{"formula": "UHg₃Te₂Br₆", "sg": "No. 12", "xc": "r²SCAN+U", "electrons per atom (filled shells, Hg 5d)": 9.9, "band centre from the valence band top (filled shells, Hg 5d) [eV]": -6.28, "electrons per atom (filled shells, U 6d)": 2.3, "electrons per atom (filled shells, U 5f)": 2.8, "band centre from the valence band top (filled shells, U 5f) [eV]": -0.79, "electrons per atom (filled shells, Te 5s)": 1.9}
{"formula": "AuCuNi₂N", "sg": "No. 123", "xc": "r2SCAN", "electrons per atom (filled shells, Ni 3d)": 8.8, "band centre from the Fermi level (filled shells, Ni 3d) [eV]": -1.65, "electrons per atom (filled shells, Cu 3d)": 9.6, "band centre from the Fermi level (filled shells, Cu 3d) [eV]": -3.12, "electrons per atom (filled shells, Au 5d)": 9.8, "band centre from the Fermi level (filled shells, Au 5d) [eV]": -4.60}
{"formula": "NiCaGe", "sg": "No. 12", "xc": "r2SCAN", "electrons per atom (filled shells, Ni 3d)": 9.0, "band centre from the Fermi level (filled shells, Ni 3d) [eV]": -2.14, "electrons per atom (filled shells, Ge 4s)": 1.6, "band centre from the Fermi level (filled shells, Ge 4s) [eV]": -8.83, "electrons per atom (filled shells, Ge 4p)": 3.6, "band centre from the Fermi level (filled shells, Ge 4p) [eV]": -2.83}
{"formula": "C₂₂H₃₄Cu₂I₂O₄S₄", "sg": "No. 12", "xc": "r²SCAN+rVV10", "electrons per atom (filled shells, O 2p)": 4.4, "band centre from the valence band top (filled shells, O 2p) [eV]": -4.97, "electrons per atom (filled shells, S 3p)": 3.9, "band centre from the valence band top (filled shells, S 3p) [eV]": -4.08, "electrons per atom (filled shells, I 5p)": 5.6, "band centre from the valence band top (filled shells, I 5p) [eV]": -1.92}
{"formula": "Hf₈ON₂", "sg": "No. 12", "xc": "r2SCAN", "electrons per atom (filled shells, Hf 5d)": 2.8, "band centre from the Fermi level (filled shells, Hf 5d) [eV]": -2.07, "electrons per atom (filled shells, O 2p)": 4.8, "band centre from the Fermi level (filled shells, O 2p) [eV]": -7.66, "electrons per atom (filled shells, N 2p)": 4.1, "band centre from the Fermi level (filled shells, N 2p) [eV]": -5.23}
{"formula": "Sn₂Sc₈Te", "sg": "No. 12", "xc": "r2SCAN", "electrons per atom (filled shells, Te 5s)": 1.7, "band centre from the Fermi level (filled shells, Te 5s) [eV]": -12.93, "electrons per atom (filled shells, Te 5p)": 4.6, "band centre from the Fermi level (filled shells, Te 5p) [eV]": -4.71}
{"formula": "Sr2CdBr6", "sg": "P-3", "xc": "r²SCAN+rVV10", "electrons per atom (filled shells, Cd 4d)": 10, "band centre from the valence band top (filled shells, Cd 4d) [eV]": -7.24, "electrons per atom (filled shells, Br 4p)": 5.7, "band centre from the valence band top (filled shells, Br 4p) [eV]": -1.38}
{"formula": "Sm3Rh", "sg": "Pnma", "xc": "r2SCAN", "electrons per atom (filled shells, Sm 5d)": 2.1, "band centre from the Fermi level (filled shells, Sm 5d) [eV]": -1.53, "electrons per atom (filled shells, Rh 4d)": 8.4, "band centre from the Fermi level (filled shells, Rh 4d) [eV]": -2.65}
{"formula": "Pd5CuBi2", "sg": "Pmma", "xc": "r2SCAN", "electrons per atom (filled shells, Bi 6p)": 3.1, "band centre from the Fermi level (filled shells, Bi 6p) [eV]": -4.23}
{"formula": "CaO", "sg": "No. 63", "xc": "r2SCAN", "electrons per atom (filled shells, O 2p)": 5.4, "band centre from the valence band top (filled shells, O 2p) [eV]": -1.07}
{"formula": "GaRuY₃", "sg": "No. 69", "xc": "r2SCAN", "electrons per atom (filled shells, Y 4d)": 2.0, "band centre from the Fermi level (filled shells, Y 4d) [eV]": -1.82, "electrons per atom (filled shells, Ru 4d)": 7.5, "band centre from the Fermi level (filled shells, Ru 4d) [eV]": -1.99, "electrons per atom (filled shells, Ga 4s)": 1.2, "band centre from the Fermi level (filled shells, Ga 4s) [eV]": -6.42}
{"formula": "VMoPt4", "sg": "Pmmm", "xc": "r2SCAN", "electrons per atom (filled shells, V 3d)": 3.8, "band centre from the Fermi level (filled shells, V 3d) [eV]": -2.04, "electrons per atom (filled shells, Mo 4d)": 5.2, "band centre from the Fermi level (filled shells, Mo 4d) [eV]": -3.19, "electrons per atom (filled shells, Pt 5d)": 8.9, "band centre from the Fermi level (filled shells, Pt 5d) [eV]": -3.98}
{"formula": "Ca2SnBi6", "sg": "C2/m", "xc": "r²SCAN+rVV10", "electrons per atom (filled shells, Bi 6p)": 3.4, "band centre from the Fermi level (filled shells, Bi 6p) [eV]": -2.40}
{"formula": "glaserite-type V₂HoK₃O₈", "xc": "r2SCAN", "electrons per atom (filled shells, K 3p)": 6.0, "band centre from the valence band top (filled shells, K 3p) [eV]": -11.40, "electrons per atom (filled shells, Ho 5d)": 1.2, "band centre from the valence band top (filled shells, Ho 5d) [eV]": -2.55, "electrons per atom (filled shells, V 3d)": 3.0, "band centre from the valence band top (filled shells, V 3d) [eV]": -2.76}
{"formula": "Y2Pd9In", "sg": "P4/mmm", "xc": "r2SCAN", "electrons per atom (filled shells, Y 4d)": 2.0, "band centre from the Fermi level (filled shells, Y 4d) [eV]": -2.71, "electrons per atom (filled shells, Pd 4d)": 9.4, "band centre from the Fermi level (filled shells, Pd 4d) [eV]": -2.48, "electrons per atom (filled shells, In 5s)": 1.2, "band centre from the Fermi level (filled shells, In 5s) [eV]": -5.53}
{"formula": "CoLa₂Ca₂", "sg": "No. 123", "xc": "r2SCAN", "electrons per atom (filled shells, La 5d)": 2.5, "band centre from the Fermi level (filled shells, La 5d) [eV]": -1.37, "electrons per atom (filled shells, La 4f)": 0.2, "band centre from the Fermi level (filled shells, La 4f) [eV]": -1.16, "electrons per atom (filled shells, Co 3d)": 8.0, "band centre from the Fermi level (filled shells, Co 3d) [eV]": -1.62}
{"formula": "Yb₂BaO₄", "sg": "No. 62", "xc": "r2SCAN", "electrons per atom (filled shells, O 2p)": 5.0, "band centre from the valence band top (filled shells, O 2p) [eV]": -2.37}
{"formula": "RhPd2Au", "sg": "R-3m", "xc": "r2SCAN", "electrons per atom (filled shells, Rh 4d)": 8.1, "band centre from the Fermi level (filled shells, Rh 4d) [eV]": -2.56, "electrons per atom (filled shells, Pd 4d)": 9.3, "band centre from the Fermi level (filled shells, Pd 4d) [eV]": -2.61, "electrons per atom (filled shells, Au 5d)": 9.7, "band centre from the Fermi level (filled shells, Au 5d) [eV]": -4.27}
{"formula": "GaRhY₂", "sg": "No. 11", "xc": "r2SCAN", "electrons per atom (filled shells, Y 4d)": 1.9, "band centre from the Fermi level (filled shells, Y 4d) [eV]": -1.87, "electrons per atom (filled shells, Rh 4d)": 8.4, "band centre from the Fermi level (filled shells, Rh 4d) [eV]": -2.38, "electrons per atom (filled shells, Ga 4s)": 1.2, "band centre from the Fermi level (filled shells, Ga 4s) [eV]": -6.46}
{"formula": "CsRb2CeCl6", "sg": "P21/c", "xc": "r²SCAN+U", "electrons per atom (filled shells, Cs 5p)": 6.0, "band centre from the valence band top (filled shells, Cs 5p) [eV]": -8.04, "electrons per atom (filled shells, Rb 4p)": 6.0, "band centre from the valence band top (filled shells, Rb 4p) [eV]": -10.62, "electrons per atom (filled shells, Ce 5d)": 1.5, "electrons per atom (filled shells, Ce 4f)": 1.2}
{"formula": "C₃H₁₀I₃NO₃Pb", "sg": "No. 5", "xc": "r²SCAN+rVV10", "electrons per atom (filled shells, N 2p)": 3.8, "band centre from the valence band top (filled shells, N 2p) [eV]": -8.42, "electrons per atom (filled shells, H 1s)": 0.5, "band centre from the valence band top (filled shells, H 1s) [eV]": -6.78, "electrons per atom (filled shells, Pb 6s)": 2.0, "band centre from the valence band top (filled shells, Pb 6s) [eV]": -6.85}
{"formula": "Pt₅CrV₄", "sg": "No. 123", "xc": "r2SCAN", "electrons per atom (filled shells, V 3d)": 3.9, "band centre from the Fermi level (filled shells, V 3d) [eV]": -1.91, "electrons per atom (filled shells, Cr 3d)": 5.0, "band centre from the Fermi level (filled shells, Cr 3d) [eV]": -1.91, "electrons per atom (filled shells, Pt 5d)": 8.9, "band centre from the Fermi level (filled shells, Pt 5d) [eV]": -4.27}
{"formula": "Ru₄MoZr₅", "sg": "No. 123", "xc": "r2SCAN", "electrons per atom (filled shells, Zr 4d)": 2.9, "band centre from the Fermi level (filled shells, Zr 4d) [eV]": -2.50, "electrons per atom (filled shells, Mo 4d)": 5.4, "band centre from the Fermi level (filled shells, Mo 4d) [eV]": -1.52, "electrons per atom (filled shells, Ru 4d)": 7.4, "band centre from the Fermi level (filled shells, Ru 4d) [eV]": -2.55}
{"formula": "BaGa2Te2S2", "sg": "Cccm", "xc": "r²SCAN+rVV10", "electrons per atom (filled shells, Ba 5p)": 6.0, "band centre from the valence band top (filled shells, Ba 5p) [eV]": -12.74, "electrons per atom (filled shells, Ga 4s)": 1.0, "band centre from the valence band top (filled shells, Ga 4s) [eV]": -6.79, "electrons per atom (filled shells, Ga 4p)": 1.8, "electrons per atom (filled shells, Te 5s)": 1.7}
{"formula": "CsC8", "sg": "P6222", "xc": "r2SCAN", "electrons per atom (filled shells, Cs 5p)": 6.0, "band centre from the Fermi level (filled shells, Cs 5p) [eV]": -11.01, "electrons per atom (filled shells, C 2p)": 2.9, "band centre from the Fermi level (filled shells, C 2p) [eV]": -7.92}
{"formula": "Pd₁₂La₂P₇", "sg": "No. 147", "xc": "r2SCAN", "electrons per atom (filled shells, P 3p)": 3.6, "band centre from the Fermi level (filled shells, P 3p) [eV]": -4.60}
{"formula": "Mn₂Na₂Cl₃F₃", "sg": "No. 155", "xc": "r²SCAN+U", "electrons per atom (filled shells, Mn 3d)": 5.2, "band centre from the valence band top (filled shells, Mn 3d) [eV]": -2.15, "electrons per atom (filled shells, Cl 3p)": 5.7, "band centre from the valence band top (filled shells, Cl 3p) [eV]": -2.41, "electrons per atom (filled shells, F 2p)": 5.8, "band centre from the valence band top (filled shells, F 2p) [eV]": -3.75}
{"formula": "FeTl₃Na₃O₈", "sg": "No. 12", "xc": "r2SCAN", "electrons per atom (filled shells, O 2p)": 5.0, "band centre from the valence band top (filled shells, O 2p) [eV]": -2.51}
{"formula": "RuAgTlF₆", "sg": "No. 5", "xc": "r2SCAN", "electrons per atom (filled shells, Ru 4d)": 5.6, "band centre from the valence band top (filled shells, Ru 4d) [eV]": -4.03, "electrons per atom (filled shells, F 2p)": 5.6, "band centre from the valence band top (filled shells, F 2p) [eV]": -4.97}
{"formula": "AuNiSb₄", "sg": "No. 14", "xc": "r2SCAN", "electrons per atom (filled shells, Ni 3d)": 8.9, "band centre from the Fermi level (filled shells, Ni 3d) [eV]": -2.47, "electrons per atom (filled shells, Au 5d)": 9.5, "band centre from the Fermi level (filled shells, Au 5d) [eV]": -5.52, "electrons per atom (filled shells, Sb 5s)": 1.8, "band centre from the Fermi level (filled shells, Sb 5s) [eV]": -9.45}
{"formula": "Mo2TeSe3", "sg": "P3m1", "xc": "r²SCAN+rVV10", "electrons per atom (filled shells, Mo 4d)": 5.3, "band centre from the valence band top (filled shells, Mo 4d) [eV]": -2.90, "electrons per atom (filled shells, Te 5s)": 1.8, "band centre from the valence band top (filled shells, Te 5s) [eV]": -11.53, "electrons per atom (filled shells, Te 5p)": 4.0, "band centre from the valence band top (filled shells, Te 5p) [eV]": -3.40}
{"formula": "Fr8Sb2Te", "sg": "Immm", "xc": "r²SCAN+rVV10", "electrons per atom (filled shells, Sb 5s)": 1.8, "band centre from the valence band top (filled shells, Sb 5s) [eV]": -7.11, "electrons per atom (filled shells, Sb 5p)": 4.7, "band centre from the valence band top (filled shells, Sb 5p) [eV]": -0.37, "electrons per atom (filled shells, Te 5s)": 1.9, "band centre from the valence band top (filled shells, Te 5s) [eV]": -10.45}